| crystal | symmetry | system | functional | result |
|---|---|---|---|---|
| thortveitite-type Ca2As2O7 | - | hole transport | r²SCAN+SOC | max. power factor/τ (T = 300 K) 16 ×10¹⁰ W/(m K² s); max. power factor/τ (T = 600 K) 23 ×10¹⁰ W/(m K² s); max. power factor/τ (T = 900 K) 23 ×10¹⁰ W/(m K² s) |
| La6ZnGe2S14 | P3 | - | r2SCAN | formation energy from the elements -1.9 eV/atom |
| BaMn4As2Te2 | I4/mmm | - | r²SCAN+rVV10 | D_calc 5.56 g/cm^3; energy relative to competing phases 33 meV per atom; cohesive energy per atom 3.82 eV/atom |
| La3Au3Al4Ga2 | Cm | - | PBEsol | calculated energy gap 0.0 eV |
| Nb12ZnGa3 | Pmmm | - | r2SCAN | interband part of Im ε(ω) at a photon energy of 0.5 eV 139; interband part of Im ε(ω) at a photon energy of 0.75 eV 60; interband part of Im ε(ω) at a photon energy of 1 eV 25; interband part of Im ε(ω) at a photon energy of 1.25 eV 29; interband part of Im ε(ω) at a photon energy of 1.5 eV 31; interband part of Im ε(ω) at a photon energy of 2 eV 29 |
| MgGeP2O8 | C2/m | - | B1WC | calculated minimum direct energy gap 5.484 eV |
| HAlTeO5 | C2/c | - | PBEsol | formation energy from the elements -1.6 eV/atom |
| FrPtP | P21/c | - | r²SCAN+rVV10 | first-neighbor distance r(Pt–P) 2.29 Å; first-neighbor distance r(Fr–Pt) 3.36 Å |